Computed values

## HfSnS3 (Pnma, No. 62)
full matrix elements in PBEsol, on HSE06's bands results
μp (full-matrix-element calculation): 44 cm²/(V s)